DFT results

## HfRuIn5 in P4/mmm
r²SCAN results
Bader partial charge averaged over Hf sites: 1.22 e
Bader partial charge averaged over Ru sites: -0.87 e
Bader partial charge averaged over In sites: -0.07 e